Simulation summary

According to r2SCAN shifted to the HSE06 gap, Cu<sub>2</sub>In<sub>2</sub>TeS<sub>3</sub> (space group C2) has a n(589 nm) at 21° from the a axis of 3.09, an index of refraction for b-polarized light (589 nm) of 3.15 and an index of refraction at 589 nm for light polarized 47° from the c-axis of 3.18.
At the r2SCAN+rVV10 level, a (001) slab of CdZn<sub>7</sub>P<sub>16</sub> (space group C2) (remark: from the mean of two faces 0.3 eV apart) shows a surface electron affinity (semilocal DFT) of 3.38 eV and a surface ionization potential (semilocal DFT) of 4.80 eV.
At the r2SCAN meta-GGA level, BaSr<sub>2</sub>AlO<sub>4</sub>F (space group I4/mcm) shows a root-mean-square displacement of Ba along one axis at 298 K of 0.082 Å, a root-mean-square displacement of Sr along one axis at 298 K of 0.074 Å, a root-mean-square displacement of Al along one axis at 298 K of 0.066 Å, a root-mean-square displacement of O along one axis at 298 K of 0.092 Å and a root-mean-square displacement of F along one axis at 298 K of 0.093 Å.
At the PET-OMat-S (machine-learned potential) level, RuCuCo (space group Pmm2) (remark: without LO-TO splitting) shows a top zone-centre optical mode of 248 cm⁻¹.
At the r2SCAN+rVV10 level, CoTa2S6 (space group C2/m) shows a calculated band gap of 0.15 eV.
According to r2SCAN with spin–orbit coupling, Ag<sub>2</sub>AuAsS<sub>4</sub> (space group I-4) has a valence-band spin splitting of 0.00 meV, a valence-band spin-splitting strength α<sub>v</sub> of 0.15 eV Å, a magnitude of the conduction-band spin splitting of 10 meV and a spin-splitting coefficient α<sub>CB</sub> of 0.86 eV Å.
According to r2SCAN+rVV10, C<sub>14</sub>H<sub>16</sub>AuS<sub>6</sub> (space group P-1) has an elastic stiffness C24 of 0.1 GPa, an elastic stiffness C25 of -1.1 GPa, an elastic stiffness C26 of -1.5 GPa, an elastic stiffness C34 of 0.0 GPa, an elastic stiffness C35 of -4.4 GPa and an elastic stiffness C36 of 1.8 GPa.
At the HSE06 hybrid DFT level, the Li<sub>i</sub> defect in β-NaBH<sub>4</sub> (space group P4<sub>2</sub>/nmc) (remark: further charges may be stable) shows a (+/0) CTL above the VBM of 6.35 eV and a donor ionization energy (+/0) of 1.27 eV.